Computed values

KCuInCl$_{6}$ (space group C2); r2SCAN+rVV10; total magnetic moment per formula unit 1.00 μB